First-principles data

Ta4GaGeC2 [P-6m2, hexagonal] / DFT (r2SCAN) / plasma frequency: 4.56 eV / rms Fermi velocity: 5.90 ×10⁵ m/s / resistivity times mean free path: 14.9 ×10⁻¹⁶ Ω m² / lowest plasma frequency: 2.83 eV / highest plasma frequency: 5.22 eV / resistivity times mean free path along best axis: 11.5 ×10⁻¹⁶ Ω m²
Sc2Ni2Sn [Immm, orthorhombic] / DFT (r2SCAN) / plasma frequency: 3.81 eV / rms Fermi velocity: 3.89 ×10⁵ m/s / resistivity times mean free path: 15.1 ×10⁻¹⁶ Ω m² / lowest plasma frequency: 2.20 eV / highest plasma frequency: 4.78 eV / resistivity times mean free path along best axis: 10.1 ×10⁻¹⁶ Ω m²
AuSn5As4 [I4/mmm, tetragonal] / DFT (r2SCAN) / plasma frequency: 6.98 eV / rms Fermi velocity: 10.7 ×10⁵ m/s / resistivity times mean free path: 11.5 ×10⁻¹⁶ Ω m² / lowest plasma frequency: 4.88 eV / highest plasma frequency: 7.82 eV / resistivity times mean free path along best axis: 9.41 ×10⁻¹⁶ Ω m²
Y2AuC [P6_3/mmc, hexagonal] / DFT (r2SCAN) / plasma frequency: 2.67 eV / rms Fermi velocity: 2.95 ×10⁵ m/s / resistivity times mean free path: 22.6 ×10⁻¹⁶ Ω m² / lowest plasma frequency: 2.05 eV / highest plasma frequency: 2.92 eV / resistivity times mean free path along best axis: 19.6 ×10⁻¹⁶ Ω m²
CaSc2Se3 [Immm, orthorhombic] / DFT (r2SCAN) / plasma frequency: 4.31 eV / rms Fermi velocity: 5.77 ×10⁵ m/s / resistivity times mean free path: 15.6 ×10⁻¹⁶ Ω m² / lowest plasma frequency: 3.81 eV / highest plasma frequency: 4.64 eV / resistivity times mean free path along best axis: 13.3 ×10⁻¹⁶ Ω m²
Hf2Ir3Zn2 [C2/m, monoclinic] / DFT (r2SCAN) / plasma frequency: 3.89 eV / rms Fermi velocity: 4.93 ×10⁵ m/s / resistivity times mean free path: 17.4 ×10⁻¹⁶ Ω m² / lowest plasma frequency: 3.75 eV / highest plasma frequency: 4.06 eV / resistivity times mean free path along best axis: 15.6 ×10⁻¹⁶ Ω m²
TlSe-type InGaTe2 / r2SCAN+rVV10 / plasma frequency: 0.58 eV / rms Fermi velocity: 2.76 ×10⁵ m/s / resistivity times mean free path: 430 ×10⁻¹⁶ Ω m² / lowest plasma frequency: 0.39 eV / highest plasma frequency: 0.66 eV / resistivity times mean free path along best axis: 336 ×10⁻¹⁶ Ω m²
1T-NbS2 / r2SCAN+rVV10 / plasma frequency: 4.49 eV / rms Fermi velocity: 4.77 ×10⁵ m/s / resistivity times mean free path: 12.6 ×10⁻¹⁶ Ω m² / lowest plasma frequency: 2.03 eV / highest plasma frequency: 5.31 eV / resistivity times mean free path along best axis: 9.13 ×10⁻¹⁶ Ω m²
Pd5Zn2P [Pbam, orthorhombic] / DFT (r2SCAN) / plasma frequency: 3.42 eV / rms Fermi velocity: 4.47 ×10⁵ m/s / resistivity times mean free path: 20.3 ×10⁻¹⁶ Ω m² / lowest plasma frequency: 2.73 eV / highest plasma frequency: 4.03 eV / resistivity times mean free path along best axis: 15.5 ×10⁻¹⁶ Ω m²
LaMg2Ag2Sn2 [R-3m] / DFT (r2SCAN) / plasma frequency: 4.04 eV / rms Fermi velocity: 7.10 ×10⁵ m/s / resistivity times mean free path: 23.0 ×10⁻¹⁶ Ω m² / lowest plasma frequency: 3.97 eV / highest plasma frequency: 4.16 eV / resistivity times mean free path along best axis: 20.6 ×10⁻¹⁶ Ω m²
AuCu3-type UIr3 / DFT (r2SCAN) / plasma frequency: 4.48 eV / rms Fermi velocity: 3.67 ×10⁵ m/s / resistivity times mean free path: 10.1 ×10⁻¹⁶ Ω m² / spin polarisation of current: -10 %
Lu5Si3B [P6_3/mcm, hexagonal] / DFT (r2SCAN) / plasma frequency: 2.53 eV / rms Fermi velocity: 2.68 ×10⁵ m/s / resistivity times mean free path: 22.4 ×10⁻¹⁶ Ω m² / lowest plasma frequency: 1.97 eV / highest plasma frequency: 3.38 eV / resistivity times mean free path along best axis: 12.7 ×10⁻¹⁶ Ω m²
CaAuAl6 [P4/mmm] / DFT (r2SCAN) / plasma frequency: 4.22 eV / rms Fermi velocity: 9.46 ×10⁵ m/s / resistivity times mean free path: 27.1 ×10⁻¹⁶ Ω m² / lowest plasma frequency: 3.61 eV / highest plasma frequency: 4.49 eV / resistivity times mean free path along best axis: 24.7 ×10⁻¹⁶ Ω m²
BaLa4Sb5 [Immm] / r2SCAN+rVV10 / plasma frequency: 2.25 eV / rms Fermi velocity: 3.40 ×10⁵ m/s / resistivity times mean free path: 36.2 ×10⁻¹⁶ Ω m² / lowest plasma frequency: 1.97 eV / highest plasma frequency: 2.45 eV / resistivity times mean free path along best axis: 30.4 ×10⁻¹⁶ Ω m²
Sr3Zn2Ga [P4/mmm, tetragonal] / DFT (r2SCAN) / plasma frequency: 4.49 eV / rms Fermi velocity: 6.19 ×10⁵ m/s / resistivity times mean free path: 16.5 ×10⁻¹⁶ Ω m² / lowest plasma frequency: 3.97 eV / highest plasma frequency: 4.73 eV / resistivity times mean free path along best axis: 14.3 ×10⁻¹⁶ Ω m²
Ti2MoSi6 [C222, orthorhombic] / DFT (r2SCAN) / plasma frequency: 3.65 eV / rms Fermi velocity: 5.10 ×10⁵ m/s / resistivity times mean free path: 21.5 ×10⁻¹⁶ Ω m² / lowest plasma frequency: 3.49 eV / highest plasma frequency: 3.86 eV / resistivity times mean free path along best axis: 19.8 ×10⁻¹⁶ Ω m²